Calculated properties

Within r²SCAN+rVV10, triclinic C₁₄H₁₁ClF₃N [#2] is found to have an electron effective mass of 5.50 mₑ.

Within r²SCAN, Pb5SeTe4 [R-3m] (remark: doubtful) is found to have an electron effective mass of 0.17 mₑ.

CsLiCdTe2 [I-4m2] was studied in LDA, where its electron effective mass equals 0.16 mₑ.

monoclinic C₈H₈O₆Zn [#15] was studied in r²SCAN+rVV10, where its electron effective mass equals 4.50 mₑ.